We ran RPBE on CsCl-type RuHf and found that its unit cell volume (Z = 1) is 34.88 Å³. We ran DFT (r2SCAN) on Ga3Sc9O2 (P-3m1) and found that its unit cell volume is 248.9 Å³ and its number of atoms in the cell is 14. When MoNa3O4Cl (P4/nmm) is calculated with DFT (PBE), the conventional cell volume (18 atoms) is 311.4 Å³ and the volume per atom is 17.30 Å³. When Ir3Ni5 (P4/mmm) is calculated with DFT (r2SCAN), the unit cell volume is 96.64 Å³ and the number of formula units Z is 1. We ran r2SCAN+D3(BJ) on ZrSSe (Cm) and found that its conventional cell volume is 288.6 Å³ and its number of formula units Z is 4. When FeSi-type RuSi (P213) is calculated with DFT (PBE), the volume of the conventional unit cell is 106.1 Å³, the number of formula units Z is 4 and the volume per atom is 13.26 Å³. We ran r2SCAN+rVV10 on Na2C2O4 (P21/c) and found that its volume of the conventional unit cell is 181.9 Å³, its number of atoms in the cell is 16 and its volume per atom is 11.37 Å³. We ran MACE-MPA-0+D3(BJ) (machine-learned potential) on CaSrK5P3 (I-4m2) and found that its unit cell volume is 605.3 Å³, its number of atoms in the cell is 20 and its volume per atom is 30.26 Å³. We ran r2SCAN+U on HgNiO2 (R-3m) and found that its cell volume (hexagonal axes, 12 atoms) is 155.3 Å³ and its volume per atom is 12.94 Å³. We ran DFT (PBEsol) on BePb2S2Se (P3m1) and found that its volume of the unit cell is 137.1 Å³ and its number of atoms in the cell is 6. When LaCO (C2/m) is calculated with SevenNet-l3i5 (machine-learned potential), the unit-cell volume (Z = 4) is 207.9 Å³. We ran PET-OMat-S (machine-learned potential) on RbNbN2 (R-3m) and found that its cell volume (hexagonal axes) is 179.6 Å³, its number of formula units Z is 3 and its volume per atom is 14.97 Å³. When Au5VAs (P4/mmm) is calculated with DFT (LDA) (remark: not the ground state), the cell volume (Z = 1) is 122.1 Å³. We ran WC on Al5Nb (P6322) and found that its volume of the unit cell (12 atoms) is 193.2 Å³ and its volume per atom is 16.10 Å³. We ran r2SCAN+D3(BJ) on α-GaAgO2 and found that its cell volume (hexagonal axes) is 142.7 Å³, its number of atoms in the cell is 12 and its volume per atom is 11.89 Å³. We ran AM05 on PdLa2BaO5 (P4/mbm) and found that its conventional cell volume is 274.8 Å³, its number of atoms in the cell is 18 and its volume per atom is 15.27 Å³.